* Ni3Zr3Sb4 (#220): r²SCAN vibrational frequency with the highest IR intensity 161 cm⁻¹, IIR of the strongest band 1969 km/mol, total infrared intensity 4673 km/mol, wavenumber of the highest-lying longitudinal polar phonon 271 cm⁻¹